Simulation summary

r2SCAN+rVV10 with HSE06 band edges predicts that P63/mmc MoS2(0001) on P-3m1 BaMg2Sb2(0001) has a valence offset (film less substrate) of -1.21 eV and a conduction offset (film less substrate) of -0.930 eV. r2SCAN+rVV10 with HSE06 band edges predicts that cubic Ge(110) with an orthorhombic CaZrO3(001) overlayer, fit 2 has a valence offset (film less substrate) of -4.08 eV and a conduction offset (film less substrate) of 0.883 eV. r2SCAN+rVV10 with HSE06 band edges predicts that cubic ZnSe(110) with a cubic CaO(100) overlayer has a valence offset (film less substrate) of -0.485 eV and a conduction offset (film less substrate) of 2.49 eV. r2SCAN+rVV10 with HSE06 band edges predicts that tetragonal LuVO4(100) with a zircon GdVO4(100) overlayer (remark: 4f levels left out) has a valence offset (film less substrate) of -0.193 eV and a conduction offset (film less substrate) of -0.155 eV. r2SCAN+rVV10 with HSE06 band edges predicts that monoclinic Gd3BiO3(100) with a tetragonal LaCuOS(102) overlayer (remark: 4f levels left out) has a valence offset (film less substrate) of -2.66 eV and a conduction offset (film less substrate) of -0.424 eV. r2SCAN+rVV10 with HSE06 band edges gives hexagonal MoSe2(0001) with a rhombohedral CaPtF6(01-12) overlayer a valence offset (film less substrate) of -3.30 eV and a conduction offset (film less substrate) of -0.0538 eV. r2SCAN+rVV10 predicts that tetragonal AgGaS2(110) with a tetragonal MgSiAs2(110) overlayer, fit 2 (remark: this method missed its lab check) has a valence offset (film less substrate) of 0.62 eV and a conduction offset (film less substrate) of 0.49 eV. r2SCAN+rVV10 with HSE06 band edges gives hexagonal MoSe2(0001) with a trigonal MgAl2C2(0001) overlayer a valence offset (film less substrate) of 0.982 eV and a conduction offset (film less substrate) of 2.11 eV. r2SCAN+rVV10 with HSE06 band edges predicts that cubic InAs(110) with a hexagonal BaAgSb(10-10) overlayer has a valence offset (film less substrate) of 1.08 eV and a conduction offset (film less substrate) of 1.14 eV. r2SCAN+rVV10 with HSE06 band edges predicts that orthorhombic Sb2S3(100) with a half-Heusler YPtSb(110) overlayer has a valence offset (film less substrate) of 1.41 eV and a conduction offset (film less substrate) of 0.26 eV. r2SCAN+rVV10 with HSE06 band edges predicts that Fm-3m CaF2(111) on Fm-3m LiBr(100) has a valence offset (film less substrate) of -3.49 eV and a conduction offset (film less substrate) of -0.131 eV. r2SCAN+rVV10 with HSE06 band edges gives orthorhombic SiS2(100) with a trigonal HfSe2(0001) overlayer a valence offset (film less substrate) of 1.19 eV and a conduction offset (film less substrate) of -1.68 eV. r2SCAN+rVV10 with HSE06 band edges gives tetragonal BaSrTi2O6(100) [perovskite (110)] with a cubic InSb(110) overlayer a valence offset (film less substrate) of 3.24 eV and a conduction offset (film less substrate) of 0.02 eV. r2SCAN+rVV10 with HSE06 band edges gives trigonal BaMg2P2(10-11) with an orthorhombic ScAlO3(001) overlayer a valence offset (film less substrate) of -2.85 eV and a conduction offset (film less substrate) of 1.93 eV. r2SCAN+rVV10 with HSE06 band edges gives tetragonal Sm2O2Te(101) with a hexagonal BaAgP(0001) overlayer, fit 2 (remark: 4f levels left out) a valence offset (film less substrate) of 1.03 eV and a conduction offset (film less substrate) of -0.259 eV. r2SCAN+rVV10 with HSE06 band edges gives orthorhombic BaZnOS(010) with a cubic GeTe(100) overlayer a valence offset (film less substrate) of 2.04 eV and a conduction offset (film less substrate) of -1.05 eV. r2SCAN+rVV10 with HSE06 band edges predicts that cubic Sc4C3(110) with a cubic C(110) overlayer has a valence offset (film less substrate) of -1.46 eV and a conduction offset (film less substrate) of 2.87 eV. r2SCAN+rVV10 with HSE06 band edges gives trigonal CaMg2As2(0001) with a trigonal La2O3(0001) overlayer a valence offset (film less substrate) of -2.88 eV and a conduction offset (film less substrate) of 0.55 eV. r2SCAN+rVV10 with HSE06 band edges gives tetragonal Na2HgO2(110) with a tetragonal InGaP2(100) [zincblende (110)] overlayer a valence offset (film less substrate) of 2.56 eV and a conduction offset (film less substrate) of 1.55 eV. r2SCAN+rVV10 with HSE06 band edges gives tetragonal SrWO4(112) with a M'-type GdTaO4(010) overlayer (remark: 4f levels left out) a valence offset (film less substrate) of 0.256 eV and a conduction offset (film less substrate) of -0.0913 eV. r2SCAN+rVV10 with HSE06 band edges gives chalcopyrite MgGeP2(110) with a L-Mg2NF(101) overlayer a valence offset (film less substrate) of -1.44 eV and a conduction offset (film less substrate) of 0.14 eV. r2SCAN+rVV10 with dielectric-dependent hybrid r2SCAN band edges predicts that tetragonal CdSnP2(100) with a cubic CuI(100) overlayer, fit 3 (remark: not checked against measurements) has a valence offset (film less substrate) of -0.50 eV and a conduction offset (film less substrate) of 1.15 eV. r2SCAN+rVV10 with dielectric-dependent hybrid r2SCAN band edges gives chalcopyrite MgGeP2(001) with a tetragonal AlInAs2(001) [zincblende (100)] overlayer (remark: not checked against measurements) a valence offset (film less substrate) of 0.52 eV and a conduction offset (film less substrate) of -0.16 eV. r2SCAN+rVV10 gives tetragonal InGaP2(100) [zincblende (110)] with a cubic ZnSe(110) overlayer (remark: not checked against measurements) a valence offset (film less substrate) of -0.48 eV and a conduction offset (film less substrate) of -0.08 eV. r2SCAN+rVV10 with HSE06 band edges predicts that cubic LiBr(100) with a chalcopyrite AgGaTe2(101) overlayer has a valence offset (film less substrate) of 2.31 eV and a conduction offset (film less substrate) of -2.76 eV. r2SCAN+rVV10 with HSE06 band edges predicts that tetragonal SnO(001) with a trigonal ZrS2(0001) overlayer has a valence offset (film less substrate) of -1.35 eV and a conduction offset (film less substrate) of 0.0814 eV. r2SCAN+rVV10 with HSE06 band edges predicts that orthorhombic CaCl2(100) with a tetragonal AlInP2(100) [zincblende (110)] overlayer has a valence offset (film less substrate) of 3.38 eV and a conduction offset (film less substrate) of -1.48 eV. r2SCAN+rVV10 with HSE06 band edges gives orthorhombic MoO3(100) with a rhombohedral SmSI(0001) overlayer (remark: 4f levels left out) a valence offset (film less substrate) of 2.74 eV and a conduction offset (film less substrate) of 2.72 eV. r2SCAN+rVV10 with HSE06 band edges gives hexagonal AlN(11-20) with a cubic CdF2(110) overlayer a valence offset (film less substrate) of -2.22 eV and a conduction offset (film less substrate) of -2.64 eV. r2SCAN+rVV10 with HSE06 band edges predicts that Cmce LaOS(201) on P-4m2 Ga2AsP(100) [zincblende (110)] has a valence offset (film less substrate) of -0.528 eV and a conduction offset (film less substrate) of 0.226 eV. r2SCAN+rVV10 with HSE06 band edges predicts that tetragonal BiOF(001) with an anosovite-type Ta3N5(110) overlayer has a valence offset (film less substrate) of 2.29 eV. r2SCAN+rVV10 with HSE06 band edges predicts that cubic Si(110) with a C-type Gd2O3(110) overlayer (remark: 4f levels left out) has a valence offset (film less substrate) of -3.58 eV and a conduction offset (film less substrate) of 0.69 eV. In experiments on the interface of Si with Gd2O3, the valence band offset is 2.2 eV (in size, film, XPS) and the conduction band offset is 2.1 eV (in size, film, derived from the valence band offset).